r2SCAN+D3(BJ) run on MgAu₂F₈ in No. 12, ε_biax = -4.5% in the (001) plane finished: average in-plane stress (tensile positive) = -8.592 GPa